Simulation summary

Task: estimate the r2SCAN result for Cu1 Ge2 Mg2 Pd1 (Ibam, orthorhombic).
Answer: resistivity times mean free path along worst axis 15.8 ×10⁻¹⁶ Ω m²

Task: estimate the r2SCAN result for B2 Fe4 Zr1 (P42/mnm, tetragonal).
Answer: resistivity times mean free path along worst axis 13.0 ×10⁻¹⁶ Ω m² and spin polarisation of current 44 %

Q: What does r2SCAN give for Cu1 Ni1 Pt2 (P4/mmm, tetragonal)?
A: The resistivity times mean free path along worst axis is 8.44 ×10⁻¹⁶ Ω m² and the spin polarisation of current is 23 %.

Q: What does r2SCAN give for Fe3 Te4 (R-3, rhombohedral)?
A: The resistivity times mean free path along worst axis is 37.9 ×10⁻¹⁶ Ω m² and the spin polarisation of current is 75 %.

Q: What does r2SCAN give for ytterbium nickel borocarbide (I4/mmm, tetragonal)?
A: The resistivity times mean free path along worst axis is 17.2 ×10⁻¹⁶ Ω m².

Q: What does r2SCAN give for Co2 Ge2 Pd1 (P4/mbm, tetragonal)?
A: The resistivity times mean free path along worst axis is 20.7 ×10⁻¹⁶ Ω m².

Q: What does r2SCAN give for Ag2 Co1 Sc8 (C2/m, monoclinic)?
A: The resistivity times mean free path along worst axis is 59.5 ×10⁻¹⁶ Ω m² and the spin polarisation of current is 47 %.

Q: What does r2SCAN give for Y2AgSn (Amm2)?
A: The resistivity times mean free path along worst axis is 45.7 ×10⁻¹⁶ Ω m².

Task: estimate the r2SCAN result for Ga2 Mo1 Nb2 (P4/mbm, tetragonal).
Answer: resistivity times mean free path along worst axis 33.2 ×10⁻¹⁶ Ω m²

Q: What does r2SCAN give for MgHfZnIn (Pmmm)?
A: The resistivity times mean free path along worst axis is 18.4 ×10⁻¹⁶ Ω m².

Q: What does r2SCAN give for Ca1 Cu1 Ir1 Si2 (I-4m2, tetragonal)?
A: The resistivity times mean free path along worst axis is 14.6 ×10⁻¹⁶ Ω m².

Q: What does r2SCAN give for FeTi5N6 (C2/m)?
A: The resistivity times mean free path along worst axis is 15.6 ×10⁻¹⁶ Ω m² and the spin polarisation of current is -8 %.

Q: What does r2SCAN give for ordered ScGa0.5Al1.5 (Fmmm, orthorhombic)?
A: The resistivity times mean free path along worst axis is 23.0 ×10⁻¹⁶ Ω m².

Task: estimate the r2SCAN+rVV10 result for As4 La8 P1 S3 (R-3m, rhombohedral).
Answer: resistivity times mean free path along worst axis 23.3 ×10⁻¹⁶ Ω m²

Task: estimate the r2SCAN result for Li1 Nb1 Pt6 (P4/mmm, tetragonal).
Answer: resistivity times mean free path along worst axis 14.3 ×10⁻¹⁶ Ω m²

Q: What does r2SCAN give for Hf1 P6 Y5 (C2/m, monoclinic)?
A: The resistivity times mean free path along worst axis is 35.5 ×10⁻¹⁶ Ω m².

Task: estimate the r2SCAN result for As3 Se1 Y4 (I4/mmm, tetragonal).
Answer: resistivity times mean free path along worst axis 30.4 ×10⁻¹⁶ Ω m²

Q: What does r2SCAN give for Hf3 Mn1 Pt12 (P4/mmm, tetragonal)?
A: The resistivity times mean free path along worst axis is 36.6 ×10⁻¹⁶ Ω m² and the spin polarisation of current is 5 %.

Task: estimate the r2SCAN result for Fe1 Ni9 V2 (P4/mmm, tetragonal).
Answer: resistivity times mean free path along worst axis 27.6 ×10⁻¹⁶ Ω m² and spin polarisation of current 23 %

Task: estimate the r2SCAN+rVV10 result for Bi4 Pd1 Rh3 Sr2 (P-4m2, tetragonal).
Answer: resistivity times mean free path along worst axis 38.7 ×10⁻¹⁶ Ω m²

Q: What does r2SCAN give for Ir3 Sn1 Te5 (P2/m, monoclinic)?
A: The resistivity times mean free path along worst axis is 53.9 ×10⁻¹⁶ Ω m².

Task: estimate the r2SCAN result for In1 Pd1 Th1 (P-62m, hexagonal).
Answer: resistivity times mean free path along worst axis 35.4 ×10⁻¹⁶ Ω m²

Q: What does r2SCAN+rVV10 give for Ba2 Bi4 Sn3 (P-1, triclinic)?
A: The resistivity times mean free path along worst axis is 40.1 ×10⁻¹⁶ Ω m².

Task: estimate the r2SCAN result for NiAs-type titanium arsenide (P63/mmc, hexagonal).
Answer: resistivity times mean free path along worst axis 18.0 ×10⁻¹⁶ Ω m²

Task: estimate the r2SCAN result for Cu1 Ga3 Ti2 (Cm, monoclinic).
Answer: resistivity times mean free path along worst axis 44.8 ×10⁻¹⁶ Ω m²

Q: What does r2SCAN give for Ag1 Ga3 Sn4 Sr2 (P-4m2, tetragonal)?
A: The resistivity times mean free path along worst axis is 110 ×10⁻¹⁶ Ω m².

Q: What does r2SCAN give for Mg2 Sn2 Sr1 Zn2 (R-3m, rhombohedral)?
A: The resistivity times mean free path along worst axis is 51.1 ×10⁻¹⁶ Ω m².

Task: estimate the r2SCAN result for Ba2 Li7 (R-3m, rhombohedral).
Answer: resistivity times mean free path along worst axis 36.3 ×10⁻¹⁶ Ω m²

Task: estimate the r2SCAN result for MgPd3B (Cc).
Answer: resistivity times mean free path along worst axis 26.0 ×10⁻¹⁶ Ω m²

Task: estimate the r2SCAN+rVV10 result for Se2 Sn1 Y3 (C2/c, monoclinic).
Answer: resistivity times mean free path along worst axis 32.4 ×10⁻¹⁶ Ω m²

Task: estimate the r2SCAN+rVV10 result for Bi3 Cu1 La5 (P63/mcm, hexagonal).
Answer: resistivity times mean free path along worst axis 51.2 ×10⁻¹⁶ Ω m² and spin polarisation of current 28 %

Task: estimate the r2SCAN result for Ni4PtCu15 (P4/mmm).
Answer: resistivity times mean free path along worst axis 9.76 ×10⁻¹⁶ Ω m²